When AuPd2Mg3Gd2La (Amm2) is calculated with r2SCAN meta-GGA, the η_Q(La) is 0.87, the principal EFG component V_zz at the Gd site is -4.34 ×10²¹ V/m² and the η_Q(Gd) is 0.41.
We ran r2SCAN meta-GGA on Co2NiSe4 (Fd-3m) and found that its η_Q(Se) is 0.00.
We ran r2SCAN+rVV10 on Ba3O2 (I4_1md) and found that its η_Q(O) is 0.25.
When GaAuBa2 (R3m) is calculated with r2SCAN+rVV10, the η_Q(Ga) is 0.00.
When Ir5Nb4Hf (P4/mmm) is calculated with r2SCAN meta-GGA, the η_Q(Hf) is 0.00.